Simulation summary

In2TaNbO8 (space group P2), (010) in-plane biaxial strain of +0.75% by DFT (r2SCAN) → lowest q = 0 optical phonon frequency ν_opt (minus sign if imaginary) 113.2 1/cm, average ε∞ 4.683, zero-frequency electronic refractive index (directional average) 2.164